Calculated properties

Calculations on Cr3Si-type Mo3Pt with mBEEF yield a volume of the unit cell (Z = 2) of 120.9 Å³.
With r2SCAN+U, we obtain for Ac2U2O7 [Fd-3m] a unit cell volume (88 atoms) of 1492 Å³.
With SCAN, we obtain for tellurium-I a unit-cell volume (3 atoms) of 101.0 Å³.
With rev-vdW-DF2, we obtain for SnCl3Br [Pmn2_1] (remark: doubtful: two programs disagree under rev-vdW-DF2) a volume of the unit cell (10 atoms) of 329.9 Å³.
With PBEsol, we obtain for Sc2SiS [R-3m] a volume of the unit cell (hexagonal axes) of 220.7 Å³ and a number of formula units Z of 3.
With r²SCAN, we obtain for ZnTiN2 [P3m1] a conventional cell volume (Z = 1) of 42.32 Å³.
With PET-OMat-S (machine-learned potential), we obtain for SrIn2P2 [P6_3/mmc] a volume of the conventional unit cell (Z = 2) of 268.9 Å³ and a volume per atom of 26.89 Å³.
With PBEsol, we obtain for ditin trioxide [R-3] a unit cell volume (hexagonal axes, Z = 6) of 514.0 Å³ and a volume per atom of 17.13 Å³.
Calculations on thallous chloroplatinate [Fm-3m] with PET-OMat-S (machine-learned potential) yield a volume of the unit cell (Z = 4) of 1027 Å³.
Calculations on Pb5Ge3O8 [I4mm] with PBEsol yield a volume of the conventional unit cell of 548.3 Å³ and a number of formula units Z of 2.
Calculations on Cr2Nb2C3Si [P3m1] with LDA yield a unit-cell volume (16 atoms) of 170.2 Å³.
With r2SCAN+rVV10, we obtain for HfZr2NbO8 [R-3m] a conventional cell volume (hexagonal axes, 36 atoms) of 384.0 Å³.
With r2SCAN+rVV10, we obtain for V2CTe2 [P-3m1] a volume of the unit cell (Z = 1) of 87.10 Å³ and a volume per atom of 17.42 Å³.
Calculations on Ta2PtAl3 [P3m1] with r2SCAN-L yield a volume of the unit cell of 98.91 Å³, a number of atoms in the cell of 6 and a volume per atom of 16.49 Å³.
With MS2, we obtain for TaTiNb4Si4 [P4/m] a volume of the unit cell of 155.1 Å³, a number of atoms in the cell of 10 and a volume per atom of 15.51 Å³.
Calculations on ScRh3 [I4/mmm] with r²SCAN yield a unit-cell volume of 237.3 Å³ and a number of atoms in the cell of 16.
Calculations on CsTaN2 [I-42d] with r2SCAN+rVV10 yield a conventional cell volume (Z = 4) of 334.6 Å³.
With r2SCAN+rVV10, we obtain for PH7ClF3 [P1] a cell volume (12 atoms) of 129.4 Å³.
With PBE, we obtain for RbHg4As3 [P4/mmm] a unit-cell volume of 221.1 Å³ and a number of atoms in the cell of 8.
Calculations on K2CoI3Br [P2_1/m] with r2SCAN+U+rVV10 yield a conventional cell volume of 534.7 Å³, a number of atoms in the cell of 14 and a volume per atom of 38.19 Å³.
With PBEsol, we obtain for BaTc2B2 [I4/mmm] a unit cell volume of 183.0 Å³, a number of formula units Z of 2 and a volume per atom of 18.30 Å³.
With r²SCAN, we obtain for ZrIr4Be [P4/mmm] a volume of the unit cell of 167.0 Å³, a number of atoms in the cell of 12 and a volume per atom of 13.92 Å³.
Calculations on InAl3As2Sb2 [R3m] with LDA yield a cell volume V (hexagonal axes) of 639.0 Å³ and a number of atoms in the cell of 24.
With MEAM (force field), we obtain for FeCoNi6 [R-3m] a unit-cell volume (hexagonal axes, Z = 3) of 267.2 Å³.
Calculations on CSi11 [C2] with PBE yield a unit cell volume of 442.3 Å³, a number of atoms in the cell of 24 and a volume per atom of 18.43 Å³.
Calculations on ZrPt2Zn [Fm-3m] with PBE yield a volume of the unit cell (16 atoms) of 270.6 Å³ and a volume per atom of 16.91 Å³.
Calculations on MnFeAl4 [P4/mmm] with r²SCAN yield a cell volume V (6 atoms) of 79.98 Å³.
With HSE06+D3, we obtain for 2H-SnS2 [P-3m1] a unit cell volume of 65.31 Å³, a number of atoms in the cell of 3 and a volume per atom of 21.77 Å³.
With r2SCAN+rVV10, we obtain for InSiSe3 [R-3] a unit-cell volume (hexagonal axes) of 748.8 Å³ and a number of formula units Z of 6.
With HISS, we obtain for CoCuIn [I4mm] a cell volume (Z = 2) of 83.05 Å³.
Calculations on MoCoNi2Si5 [Imm2] with r²SCAN yield a unit-cell volume of 239.5 Å³ and a number of formula units Z of 2.
With PBEsol, we obtain for AgInSeTe [R3m] a conventional cell volume (hexagonal axes) of 363.2 Å³, a number of formula units Z of 3 and a volume per atom of 30.27 Å³.